Calculated properties

HSE06 run on glassy O-Al-Hf (25 at.% Al and 12.5 at.% Hf, balance O), substitutional Ca on the Hf site, mean over sites (remark: this method missed its lab check; a learned potential made the glass) finished: ε_vert(-1→-2) − E_VBM = 3.12 eV, vertical transition level (-1 → -2), depth below the conduction band minimum = 2.61 eV